Computed values

PBEsol gives NaS (sodium disulfide) (Cmce) a calculated smallest direct gap of 1.735 eV.
r2SCAN gives Ru4Sb12Sr (Im-3) a first moment of the normalized strontium partial phonon density of states of 80 cm^-1, a first moment of the normalized ruthenium partial phonon density of states of 175 cm^-1 and a first moment of the normalized antimony partial phonon density of states of 129 cm^-1.
HSE06 predicts that CsGdLuO4Rb (P2/m) has a calculated E_gap of 3.96 eV.
r2SCAN gives Ba3ZnB5O10(PO4) (BZBP) (Pmn2_1) (evaluated at temperature T = 600 K) an intragrain lattice thermal conductivity along a for a grain size of 100 nm of 1.3 W/(m K), a lattice thermal conductivity κL of an individual 100 nm crystallite along the b axis of 0.82 W/(m K) and a lattice thermal conductivity κL of an individual 100 nm crystallite along the c axis of 1.0 W/(m K).
r2SCAN predicts that Ba2Mg4ZnIn3 (P-4m2) has a formation energy of -0.30 eV atom⁻¹.
r2SCAN gives K3NaO6Sn2 (C2/m) a calculated direct band gap of 3.53 eV and a calculated band gap with SOC of 3.35 eV.
PET-OMAD-S (machine-learned potential) gives AgGaMg2Te4 (I-42m) (+1.5% uniaxial deformation along [001]) a min. optical phonon freq. at Γ (imag. as negative) of 43.61 cm^-1.
r2SCAN gives In2S3 (indium sulfide) (C2/m) an elastic constant C11 of 96.9 GPa, an elastic constant C12 of 27.2 GPa, an elastic constant C13 of 22.9 GPa, an elastic constant C22 of 101 GPa, an elastic constant C23 of 24.0 GPa and an elastic constant C33 of 89.9 GPa.
r2SCAN predicts that AlCa2Na5O16P4 (Cc) has an avg. Bader charge (Na) of 0.90 e, an avg. Bader charge (Ca) of 1.66 e, an avg. Bader charge (Al) of 2.58 e, an avg. Bader charge (P) of 3.87 e and an avg. Bader charge (O) of -1.62 e.
r2SCAN+rVV10 predicts that a chemically disordered alloy of HgTeS (S fraction 0.629) (F-43m) has an average nearest-neighbor distance d(Hg–Te) of 2.80 Å and an average nearest-neighbor distance d(Hg–S) of 2.57 Å.
HSE06 predicts that hcp hafnium ((10-10) plane strained biaxially by -1%) (remark: without LO-TO splitting) has a highest optical phonon frequency at Γ of 98 cm^-1.
r2SCAN + spin-orbit coupling gives free holes in BaP10 (Cmc2_1) a 600 K Seebeck coefficient when doped to 1e+18 carriers per cubic centimeter of 664 μV/K, a 600 K Seebeck coefficient when doped to 1e+19 carriers per cubic centimeter of 466 μV/K, a 600 K Seebeck coefficient when doped to 1e+20 carriers per cubic centimeter of 273 μV/K and a 600 K Seebeck coefficient when doped to 1e+21 carriers per cubic centimeter of 108 μV/K.